With time-dependent LDA, we obtain for PtB (R-3m) a position of the main maximum of −Im(1/ε) in TD-DFT of 30.0 eV.
With time-dependent r2SCAN, we obtain for V₃B₃C (Cmcm) a position of the main maximum of −Im(1/ε) in TD-DFT of 25.4 eV.
Calculations on TiCuAl2 (P4/mmm) with time-dependent r2SCAN yield a position of the main maximum of −Im(1/ε) in TD-DFT of 17.1 eV.
Calculations on ordered W₀.₈Mo₀.₂ (I4/m) with time-dependent LDA yield a position of the main maximum of −Im(1/ε) in TD-DFT of 25.3 eV.
With time-dependent LDA, we obtain for WC-type osmium monoboride a position of the main maximum of −Im(1/ε) in TD-DFT of 30.0 eV.
With time-dependent LDA, we obtain for KSrIr (P3̄m1) a position of the main maximum of −Im(1/ε) in TD-DFT of 8.6 eV.
With time-dependent r2SCAN, we obtain for CuAl2O4 (Fd-3m) a position of the main maximum of −Im(1/ε) in TD-DFT of 25.5 eV.
Calculations on Cs2NaSbCl6 double perovskite (Fm-3m) with time-dependent LDA yield a position of the main maximum of −Im(1/ε) in TD-DFT of 20.3 eV.
With time-dependent LDA, we obtain for Re4Tc (R-3m) a position of the main maximum of −Im(1/ε) in TD-DFT of 28.3 eV.
With time-dependent r2SCAN, we obtain for NiRhIr₆ (Fm3̄m) a position of the main maximum of −Im(1/ε) in TD-DFT of 34.3 eV.
With time-dependent LDA, we obtain for BeB₂C₂ (Pmm2) a position of the main maximum of −Im(1/ε) in TD-DFT of 24.5 eV.
With time-dependent LDA, we obtain for Mo6C2H (P-31m) a position of the main maximum of −Im(1/ε) in TD-DFT of 24.9 eV.
Calculations on lithium tetrachloroaluminate (Pmn2₁) with time-dependent LDA yield a position of the main maximum of −Im(1/ε) in TD-DFT of 19.7 eV.
Calculations on Li₂SrSiS₄ (I4̄2m) with time-dependent LDA yield a position of the main maximum of −Im(1/ε) in TD-DFT of 17.2 eV.
Calculations on HfIr₃B (Pm3̄m) with time-dependent r2SCAN yield a position of the main maximum of −Im(1/ε) in TD-DFT of 26.2 eV.
With time-dependent LDA, we obtain for Al₃BS₆ (P1) a position of the main maximum of −Im(1/ε) in TD-DFT of 19.4 eV.
Calculations on MoCoB (Pnma) with time-dependent r2SCAN yield a position of the main maximum of −Im(1/ε) in TD-DFT of 26.7 eV.
With time-dependent r2SCAN, we obtain for CrB-type ThPt a position of the main maximum of −Im(1/ε) in TD-DFT of 30.8 eV.
Calculations on rutile-type calcium chloride with time-dependent LDA yield a position of the main maximum of −Im(1/ε) in TD-DFT of 18.7 eV.
With time-dependent LDA, we obtain for Ba2AlNbO6 (Fm-3m) a position of the main maximum of −Im(1/ε) in TD-DFT of 27.7 eV.
Calculations on AlSi₆P (R3m) with time-dependent LDA yield a position of the main maximum of −Im(1/ε) in TD-DFT of 16.5 eV.
Calculations on WRuB₂ (Amm2) with time-dependent LDA yield a position of the main maximum of −Im(1/ε) in TD-DFT of 27.9 eV.
With time-dependent r2SCAN, we obtain for Li3OCl (Pm-3m) a position of the main maximum of −Im(1/ε) in TD-DFT of 21.5 eV.
With time-dependent r2SCAN, we obtain for MnRu (Pm3̄m) a position of the main maximum of −Im(1/ε) in TD-DFT of 27.4 eV.
Calculations on cubic cesium germanium trichloride with time-dependent r2SCAN yield a position of the main maximum of −Im(1/ε) in TD-DFT of 21.3 eV.
With time-dependent r2SCAN, we obtain for Ac₃Al₂S₇ (P6₃) a position of the main maximum of −Im(1/ε) in TD-DFT of 24.2 eV.